Calculated properties

Task: estimate the GGA-PBEsol result for the (010) surface of Ga3Al2AsSb4 in Cm (4.3 Å film).
Answer: conduction band minimum below the vacuum level 3.82 eV